First-principles data

Ni5Sn (P-62m) was studied in HSE06 hybrid DFT (remark: doubtful: the cell isn't fully relaxed), where its cell volume V equals 75.56 Å³ and its number of atoms in the cell equals 6.
Within mBEEF, B2Nb3 (P4/mbm) is found to have a cell volume V of 124.5 Å³, a number of formula units Z of 2 and a volume per atom of 12.45 Å³.
Within HSE06+D3, CuAlSi2P4 (I-4) is found to have a cell volume V of 286.2 Å³ and a number of formula units Z of 2.
Within MACE-MPA-0 (machine-learned potential), C2GeSi2Sn (Imm2) (remark: doubtful: it relaxed to a cell whose proportions differ from the given one's by over 8%) is found to have a cell volume V of 183.6 Å³ and a number of formula units Z of 2.
Within DFT (PBEsol), CGe2Pb3 (Cm) is found to have a cell volume V of 644.7 Å³ and a number of formula units Z of 4.
Be2BrCl3 (Cm) was studied in r2SCAN+rVV10, where its cell volume V (12 atoms) equals 276.1 Å³.
Within r2SCAN meta-GGA, GeNi2Si (Pmc2_1) is found to have a cell volume V of 100.8 Å³ and a number of formula units Z of 2.
BeGeN2 (Cm) was studied in HSE06 hybrid DFT, where its cell volume V (Z = 6) equals 219.8 Å³.
Within DFT (PBEsol), NiSn (Pm-3m) is found to have a cell volume V of 31.41 Å³ and a number of formula units Z of 1.
Within r2SCAN meta-GGA, HfN2W (P-6) is found to have a cell volume V (Z = 3) of 138.1 Å³ and a volume per atom of 11.51 Å³.
HfSi4Ta (F222) was studied in DFT (PBE), where its cell volume V equals 368.9 Å³ and its number of atoms in the cell equals 24.
CuAlSeS (Cc) was studied in DFT (PBEsol), where its cell volume V equals 313.3 Å³ and its number of atoms in the cell equals 16.
Ba4PSb3Zn2 (Cm) was studied in HSE06 hybrid DFT, where its cell volume V (20 atoms) equals 685.3 Å³.
Mg3ZnO4 (Pm-3m) was studied in r2SCAN meta-GGA, where its cell volume V equals 75.04 Å³ and its number of formula units Z equals 1.
AsFeSb (Pmn2_1) was studied in DFT (PBE), where its cell volume V (6 atoms) equals 106.6 Å³.
cubic potassium fluorosilicate (Fm-3m) was studied in r2SCAN0, where its cell volume V equals 514.1 Å³ and its number of atoms in the cell equals 36.